{"formula": "intermetallic Li2Pd (10-11)", "sg": "#191", "case": "Li-terminated, with Pd beneath", "xc": "DFT (r2SCAN)", "work function φ [eV]": 3.2}
{"formula": "indium titanium oxide In2Ti2O7", "sg": "#12", "case": "neutral O monovacancy, O-rich", "xc": "DFT (r2SCAN)", "defect formation enthalpy ΔHf [eV]": 4.7}
{"formula": "Si0.31Al0.29B0.29La0.11O0.69N0.64 glass", "xc": "r2SCAN+rVV10", "remark": "a learned potential made the glass", "harmonic heat capacity at 100 K [kJ/(kg K)]": 0.203, "harmonic heat capacity at 150 K [kJ/(kg K)]": 0.331, "harmonic heat capacity at 200 K [kJ/(kg K)]": 0.445, "harmonic heat capacity at 250 K [kJ/(kg K)]": 0.542, "harmonic heat capacity at 300 K [kJ/(kg K)]": 0.624, "harmonic heat capacity at 400 K [kJ/(kg K)]": 0.746}
{"formula": "CaEuP2O7", "sg": "P-1", "xc": "hybrid DFT (HSE06)", "computed band gap [eV]": 3.2}